First-principles data

We ran r2SCAN-L on TaRh in R-3m and found that its density of states within about 0.2 eV of the Fermi level is 1.255 states/eV per atom and its mean Fermi velocity is 4.350 10⁵ m/s.